{"formula": "Cd1 Na2 Sb2 Zn1", "sg": "Pmc21", "xc": "GGA-PBE", "total spin moment [μB per formula unit]": 0.00}
{"formula": "Ag35 La1", "sg": "P-6m2", "xc": "LDA", "total spin moment [μB per formula unit]": 0.00}
{"formula": "Al1 B6 Li1 Y1", "sg": "Pmma", "xc": "r²SCAN", "total spin moment [μB per formula unit]": 0.00}
{"formula": "Co3 Ni1 Si4 Zr2", "sg": "C222", "xc": "GGA-PBEsol", "total spin moment [μB per formula unit]": 0.18}
{"formula": "Cr2 Ga1 O6 V1", "sg": "C2/c", "xc": "HSE", "total spin moment [μB per formula unit]": 0.00}
{"formula": "Bi3 Cu1 Sn2", "sg": "P3m1", "xc": "r²SCAN+rVV10", "total spin moment [μB per formula unit]": 0.00}
{"formula": "VO(AsO4)", "sg": "Cc", "xc": "r²SCAN", "total spin moment [μB per formula unit]": 0.00}
{"formula": "Cs2TlMnBr3Cl3", "sg": "I4/mmm", "xc": "HSE", "total spin moment [μB per formula unit]": 0.00}
{"formula": "Si1 Ta4", "sg": "C2/m", "xc": "r²SCAN", "total spin moment [μB per formula unit]": 0.00}
{"formula": "Ag3 Ca2 Zn14", "sg": "R3m", "xc": "r²SCAN", "total spin moment [μB per formula unit]": 0.00}
{"formula": "H2 Mg8 O9", "sg": "R-3m", "xc": "r²SCAN+rVV10", "total spin moment [μB per formula unit]": 0.00}
{"formula": "Ac1 O3 Sc1", "sg": "Imma", "xc": "r²SCAN", "total spin moment [μB per formula unit]": 0.00}